Simulation summary

r2SCAN+rVV10 gives PdSeS (space group P3m1) a cell volume of 55.65 Å³ and a number of atoms in the cell of 3. B3LYP gives rock-salt lanthanum nitride (space group Fm-3m) a cell volume of 152.6 Å³, a number of formula units Z of 4 and a volume per atom of 19.08 Å³. PBEsol predicts that CrNb3S6 (space group P6322) has a unit cell volume (Z = 2) of 335.7 Å³. r2SCAN+SOC predicts that Ga$_2$Ag$_6$Ca (space group P4/mmm) has a unit cell volume of 169.9 Å³, a number of formula units Z of 1 and a volume per atom of 18.87 Å³. PET-MAD-S 1.6 (machine-learned potential) gives Al6P3Sb2As (space group Pm) a unit-cell volume of 284.0 Å³ and a number of formula units Z of 1. PBEsol predicts that Cu$_3$Y$_3$SeS$_5$ (space group P31m) has a conventional cell volume of 239.7 Å³ and a number of formula units Z of 1. r2SCAN gives MgLi$_2$F$_4$ (space group I4/mmm) a unit cell volume of 134.5 Å³ and a number of formula units Z of 2. r2SCAN+U predicts that molybdenum tribromide (MoBr$_3$) (space group P6$_3$/mcm) has a unit cell volume (8 atoms) of 261.6 Å³. r2SCAN gives Zn$_8$Ca (space group I4/mmm) a volume of the conventional unit cell (18 atoms) of 292.5 Å³ and a volume per atom of 16.25 Å³. HSE06 gives AgCuZnSiTe4 (space group I-4) a unit cell volume of 455.5 Å³ and a number of atoms in the cell of 16. MACE-MPA-0 (machine-learned potential) gives In$_{10}$Li$_2$PrLa (space group I4/mmm) a cell volume V of 711.7 Å³, a number of formula units Z of 2 and a volume per atom of 25.42 Å³. HSE06 gives CuAgHf$_4$ (space group P4/mmm) a conventional cell volume of 119.4 Å³ and a number of atoms in the cell of 6. r2SCAN predicts that Ca3Pt2P3 (space group Cmcm) has a conventional cell volume of 648.6 Å³ and a number of atoms in the cell of 32. r2SCAN+rVV10 predicts that CrGeO$_5$ (space group Pc) has a unit cell volume of 279.4 Å³ and a number of formula units Z of 4. SevenNet-l3i5 (machine-learned potential) predicts that CuBa$_2$O$_4$ (space group I4/mmm) has a volume of the unit cell (Z = 2) of 218.2 Å³ and a volume per atom of 15.58 Å³. PBE gives GeNbO$_4$ (space group R-3m) a volume of the conventional unit cell (hexagonal axes, 18 atoms) of 185.3 Å³.